{"compound": "GaNi₃Y₂Si₄", "space_group": "P4̄m2, No. 115", "method": "r²SCAN", "first-neighbor distance r(Ni–Si) [Å]": 2.27, "first-neighbor distance r(Ga–Si) [Å]": 2.44, "first-neighbor distance r(Y–Si) [Å]": 2.99}
{"compound": "C₉H₄Ag₂N₂O₃", "space_group": "C2/c, No. 15", "method": "r²SCAN+rVV10", "ΔE_hull [meV atom⁻¹]": 589, "cohesive energy per atom [eV/atom]": 5.03, "crystal density [g/cc]": 2.66}
{"compound": "SrCmIO6", "space_group": "P-31c", "method": "r²SCAN", "Sr-site Vzz [×10²¹ V/m²]": 1.98, "(Vxx − Vyy)/Vzz at the Sr site": 0.00, "magnitude of the Sr quadrupole coupling constant [MHz]": 14.6, "highest zero-field quadrupole resonance frequency of the Sr nuclei [MHz]": 2.43, "I-site Vzz [×10²¹ V/m²]": 0.83, "(Vxx − Vyy)/Vzz at the I site": 0.03}
{"compound": "B1 BaO", "system": "O monovacancy", "method": "r²SCAN with HSE06 band edges", "remark": "further charges may be stable", "photoluminescence linewidth at room temperature for recombination of a valence-band hole with the defect in charge state +1 [eV]": 0.44}
{"compound": "La3RhPd2Sn3", "space_group": "P-62m", "method": "r²SCAN", "remark": "metallic, and in good metals electrons carry most of the heat", "B/G ratio": 2.18, "longitudinal elastic wave velocity (vl) [km s⁻¹]": 4.19, "S-wave velocity VS [km s⁻¹]": 2.23, "Debye-averaged speed of sound [km s⁻¹]": 2.50, "TD [K]": 259, "minimal lattice thermal conductivity (k_min) [W m-1 K-1]": 0.58}
{"compound": "W₇Ta", "space_group": "Im3̄m, No. 229", "system": "neutral Ta monovacancy, Ta-rich limit", "method": "r²SCAN", "unrelaxed formation energy E_f [eV]": 5.05}
{"compound": "AlGa₃P₄", "space_group": "P4̄3m, No. 215", "system": "P monovacancy", "method": "r²SCAN with HSE06 band edges", "remark": "further charges may be stable", "(3+/1+) defect level above the top of the valence band [eV]": 0.24, "(3+/1+) defect level below the bottom of the conduction band [eV]": 2.06, "(1+/0) defect level above the top of the valence band [eV]": 1.21, "(1+/0) defect level below the bottom of the conduction band [eV]": 1.08, "(0/1-) defect level above the top of the valence band [eV]": 1.27, "(0/1-) defect level below the bottom of the conduction band [eV]": 1.02}
{"compound": "MgZn3S4", "space_group": "I-42m", "system": "Li on Zn's site, site 4d at 0 0.5 0.25, in the growth that favours it most", "method": "r²SCAN with HSE06 band edges", "remark": "further charges may be stable", "energy of defect formation with the Fermi level at the gap centre [eV]": -0.05}
{"compound": "LiK₂BP₂O₈", "space_group": "P2₁/c, No. 14", "method": "r²SCAN", "enthalpy of formation [eV/atom]": -2.53}
{"compound": "CrFrTe₂", "space_group": "R3̄m, No. 166", "method": "GGA-PBEsol", "calculated bandgap energy [eV]": 0.47}
{"compound": "Zn₂Mg₃O₅", "space_group": "Immm, No. 71", "method": "PET-OMAD-S (machine-learned potential)", "isotropic average of the lattice thermal conductivity tensor at room temperature [W m-1 K-1]": 9.604, "average κL at room temperature (isotopically pure) [W m-1 K-1]": 9.788}
{"compound": "Ge2S3", "space_group": "R-3", "system": "+1% uniaxial strain along [0001]", "method": "r²SCAN+rVV10", "lowest Γ-point phonon frequency excluding acoustic modes (imaginary reported as negative) [cm-1]": 88.72}
{"compound": "Y₂Sr₂Si₂O", "space_group": "I4/mmm, No. 139", "method": "r²SCAN", "calculated bandgap energy [eV]": 0.00}
{"compound": "Zn₃Cd₃SeTe₅", "space_group": "P3m1, No. 156", "system": "under uniaxial strain of +3% in the [0001] direction", "method": "r²SCANh", "calculated bandgap energy [eV]": 1.13}
{"compound": "beta-TaON", "system": "XPS N 1s signal, reference: TiN, in space group 225", "method": "r²SCAN", "binding energy EB (E_VBM = 0) [eV]": 394.70, "BE shift [eV]": -2.47, "initial-state core-level shift [eV]": -3.08, "final-state relaxation component of ΔBE [eV]": 0.61}
{"compound": "C₂H₆KNO₄S₂", "space_group": "P2₁/c, No. 14", "method": "r²SCAN+rVV10", "magnitude of the N quadrupole coupling constant [MHz]": 4.19, "highest zero-field quadrupole resonance frequency of the N nuclei [MHz]": 3.93}
{"compound": "NiCo₂Ti₃", "space_group": "P4/mmm, No. 123", "method": "r²SCAN", "CIELAB lightness L*": 73, "CIE 1976 a* coordinate": 0.00, "b* (CIELAB color)": -7, "metric chroma C*ab": 7}
{"compound": "CdNaKTe₂", "space_group": "I4̄m2, No. 119", "method": "r²SCAN + SOC", "valence-band spin-splitting energy [meV]": 18, "valence-band spin-splitting constant [eV Å]": 0.16, "spin splitting ΔCB [meV]": 0.00, "spin-splitting strength α in the conduction band [eV Å]": 0.23}
{"compound": "SnFeF₆", "space_group": "P1̄, No. 2", "system": "neutral Fe monovacancy, Fe-rich limit", "method": "r²SCAN+U", "E_form [eV]": 3.69}
{"compound": "Si₂H₂Cl₄", "space_group": "P2₁/c, No. 14", "system": "under 4 GPa", "method": "BLYP+D3(BJ)", "average volume per atom [Å3/atom]": 18.1}
{"compound": "NpLa₃Rb₄Se₈", "space_group": "R3̄m, No. 166", "method": "r²SCAN+rVV10", "n(Rb 4p) per atom summed over filled states": 6.0, "occupied Rb 4p band center relative to the valence band maximum [eV]": -11.31, "n(La 5d) per atom summed over filled states": 1.7, "n(La 4f) per atom summed over filled states": 0.2, "occupied La 4f band center relative to the valence band maximum [eV]": -1.78, "n(Np 6d) per atom summed over filled states": 1.9}
{"compound": "Zr₂Si(001) [I4/mcm]/NbN(100) [Fm3̄m] interface", "method": "r²SCAN+rVV10", "work of separation [J/m2]": 2.91, "d_min (film–substrate) [Å]": 2.24, "work function of Zr₂Si minus that of NbN [eV]": 0.88}
{"compound": "Tl2Pb2O3", "space_group": "C2/c", "system": "temperature: 300", "method": "r²SCAN", "largest principal value of the r2SCAN BTE lattice thermal conductivity tensor at room temperature [W m-1 K-1]": 1.32, "κL (avg., isotopically pure, 300 K, r2SCAN-BTE) [W m-1 K-1]": 0.85, "four-phonon contribution to the total scattering rate of heat-carrying phonons at room temperature (BTE, r2SCAN) [%]": 13.8, "MFP below which phonons contribute 50% of κ_lat at room temperature (r²SCAN, BTE) [nm]": 8.2, "r2SCAN phonon thermal conductivity in the a direction at room temperature from Boltzmann transport theory [W m-1 K-1]": 0.82, "component of the lattice thermal conductivity tensor along b at room temperature (DFT-r2SCAN, BTE) [W m-1 K-1]": 0.56}
{"compound": "In₂ScRbI₆", "space_group": "R3, No. 146", "method": "GGA-PBEsol", "lowest Γ-point phonon frequency excluding acoustic modes (imaginary reported as negative) [cm-1]": 25.55, "average ε∞": 5.330, "zero-frequency electronic refractive index (directional average)": 2.309}
{"compound": "Li2Ca6Sc4O11", "space_group": "R-3m", "method": "r²SCAN", "average volume per atom [Å3/atom]": 13.1}
{"compound": "Sn₂AlCa₂", "space_group": "C2/m, No. 12", "method": "r²SCAN", "n(Al 3p) per atom summed over filled states": 2.3, "centre of gravity of the occupied Al 3p states with respect to the Fermi energy [eV]": -3.62, "n(Sn 5s) per atom summed over filled states": 1.5, "centre of gravity of the occupied Sn 5s states with respect to the Fermi energy [eV]": -7.47, "n(Sn 5p) per atom summed over filled states": 3.5, "centre of gravity of the occupied Sn 5p states with respect to the Fermi energy [eV]": -2.47}
{"compound": "Al₃CaLiN₄", "space_group": "I4₁/a, No. 88", "method": "Boltzmann equation in r²SCAN", "wave-like tunneling fraction of the lattice thermal conductivity at room temperature from the Boltzmann transport equation with r2SCAN [%]": 23.68, "κph anisotropy ratio (max/min, 300 K, r2SCAN-BTE)": 1.41, "lattice thermal conductivity along the least conductive direction at room temperature (BTE, r2SCAN) [W m-1 K-1]": 3.66, "average phonon linewidth-to-frequency ratio at room temperature from the Boltzmann transport equation with r2SCAN [%]": 1.76, "BTE-calculated mean phonon thermal conductivity κph at room temperature using the r²SCAN functional [W m-1 K-1]": 4.16, "direction-averaged κL (r2SCAN, 300 K, 20 nm grains) [W m-1 K-1]": 2.58}
{"compound": "Y2RuO6", "space_group": "P21/c", "system": "at 600 K", "method": "r²SCAN", "cubic anharmonic force as a percentage of the harmonic force at classical thermal displacements": 23, "four-phonon scattering as a percentage of all scattering of heat-carrying phonons": 10, "tunnelling contribution as a percentage of thermal conductivity": 26}
{"compound": "Bi₂Ge₂O₇", "space_group": "Fd3̄m, No. 227", "method": "HSE", "calculated bandgap energy [eV]": 3.84}
{"compound": "PtIrNb₁₄", "space_group": "Cmmm, No. 65", "system": "iridium-193 Mössbauer spectra", "method": "r²SCAN", "iridium isomer shift referenced to metallic iridium [mm/s]": 1.68}
{"compound": "Mg₂SSe", "space_group": "I4̄2d, No. 122", "system": "-3% isotropic strain within the (001) plane", "method": "HSE06+BSE", "n at 589 nm including e–h interaction": 2.327}
{"compound": "RuMgCa₂O₆", "space_group": "P2₁/c, No. 14", "method": "r²SCAN", "average volume per atom [Å3/atom]": 11.3}